YAlSi in Cmcm by PBE → unit cell volume (12 atoms) 236.3 Å³
Be4 Hg2 Se3 Te3 in P3m1 by PET-OMat-S (machine-learned potential) → conventional cell volume 288.3 Å³, number of formula units Z 1
Ca1 Sc2 Zn9 in C2/m by r²SCAN+D3(BJ) → unit cell volume 392.6 Å³, number of formula units Z 2
Al2 Cr1 Ge1 in I4/mmm by CHGNet 0.3.0 (machine-learned potential) → cell volume 114.9 Å³, number of formula units Z 2
spinel CoCr2O4 in Fd-3m by vdW-DF3-opt2 → unit cell volume (Z = 8) 566.7 Å³, volume per atom 10.12 Å³
half-Heusler YPtSb by optB88-vdW → conventional cell volume (Z = 4) 293.5 Å³
I2 Na1 O6 Rb1 in Pm by SevenNet-l3i5 (machine-learned potential) → unit cell volume 191.5 Å³, number of formula units Z 1, volume per atom 19.15 Å³
Mg2GaSn2 in Cmc21 by r2SCAN → unit cell volume (Z = 4) 458.6 Å³
EuF2 in P63mc by r2SCAN → volume of the unit cell 95.70 Å³, number of atoms in the cell 6, volume per atom 15.95 Å³
Hf1 O8 Si2 Zr1 in P-4m2 by PBE → unit cell volume (12 atoms) 125.7 Å³, volume per atom 10.47 Å³
Ag1 Al1 S5 Sb2 in P3m1 by rev-vdW-DF2 → unit cell volume (9 atoms) 187.8 Å³
Hg1 I4 In1 Sn1 Tl1 in Cm by PBEsol → cell volume 577.2 Å³, number of atoms in the cell 16